r2SCAN predicts that Y4C2BiSb in P-6m2 has a shear modulus of 44.6 GPa, a Young's modulus of 114 GPa, a Poisson ratio of 0.28, a density of 6.56 g/cm³, a hydrostatic bulk modulus of 86.8 GPa and a universal anisotropy index of 0.01.

DD-RSH-CAM predicts that Fe on B's site in h-BN in P63/mmc has a zero phonon line (hole capture at charge -1) of 4.53 eV, a relaxation energy (hole capture at charge -1) of 0.53 eV, a mean phonon energy (hole capture at charge -1) of 124 meV, a lower bound on the Huang Rhys factor (hole capture at charge -1) of 4.3, a classical barrier to nonradiative capture (hole capture at charge -1) of 7.57 eV and an emission peak if radiative (hole capture at charge -1) of 4.00 eV.

r2SCAN gives Zr3Pd12Ag in P4/mmm a reflectance (450 nm) of 62 %, a reflectance (550 nm) of 63 %, a reflectance (633 nm) of 60 % and a reflectance (650 nm) of 59 %.

r²SCAN+rVV10 gives BaGa₂Te₄ in Cccm (300 K) a frequency below which heat is carried (50%) of 30 cm-1 and a frequency below which heat is carried (90%) of 86 cm-1.

r²SCANh predicts that Al₈Bi₂₂CuO₄₈Y in Pm (remark: with spin-orbit coupling) has an energy above competing phases of 118 meV/atom.

HSE06 predicts that the (011) surface of ScPS4 in P-1 (ending in S over S, P and Sc, from the bulk band edges) has a surface electron affinity of 4.47 eV.

LDA predicts that CdInTi₁₀ in C2/m ([100] axis strained uniaxially by -2%) has a density of states within about 0.4 eV of the Fermi level of 1.393 states/eV per atom, an energy relative to the unstrained cell of 0.820 meV/atom and a uniaxial stress, positive in tension of -0.673 GPa.

PET-OMat-S (machine-learned potential) gives a lead substitutional on silver (PbAg) in Ag₂AuIn in I4/mmm (on 1 of 18 sublattice sites) a substitution energy of 0.67 eV.

r2SCAN gives Ti4CuZn5 in P4/mmm a states at the Fermi level per eV per atom of its element (Ti 3d) of 0.79, a states at the Fermi level per eV per atom of its element (Cu 3d) of 0.085 and a states at the Fermi level per eV per atom of its element (Zn 3d) of 0.014.

r2SCAN predicts that Hf₂MoSi₂ in P4/mbm has a bulk modulus of 183 GPa.

HSE06 gives an interstitial hydrogen atom (Hᵢ) in AlCu₂InSe₄ in I4̄2m a transition level above valence band (+1/-1) of 0.88 eV and a transition level below conduction band (+1/-1) of 0.30 eV.

r²SCAN+rVV10 with HSE06 band edges predicts that SrO(001) covered by Pt(001) has an electron barrier of 2.98 eV.

r2SCAN gives CuO₉P₂Zn₃ in C2/m (remark: elastically unstable) an elastic constant (C11) of 225 GPa, an elastic constant (C12) of 115 GPa, an elastic constant (C13) of 102 GPa, an elastic constant (C22) of 200 GPa, an elastic constant (C23) of 84.6 GPa and an elastic constant (C33) of 212 GPa.

r2SCAN gives CaGaNY₂ in P4/mmm a shear modulus of 68.3 GPa, a Young's modulus of 161 GPa, a Poisson ratio of 0.18, a density of 4.65 g/cm³, a hydrostatic bulk modulus of 82.4 GPa and a universal anisotropy index of 0.05.

r²SCAN+rVV10 with HSE06 band edges predicts that a Ta₆S(100)/polar orthorhombic ZrO₂(110) stack (remark: this method failed a lab check: a barrier's change between two metals on one substrate) has an electron barrier of 1.18 eV and a hole barrier of 4.32 eV.

r²SCAN+rVV10 with HSE06 band edges predicts that BaTe₃(101)/Ba₂TiO₄(001) has a valence offset (film less substrate) of 2.11 eV and a conduction offset (film less substrate) of -2.27 eV.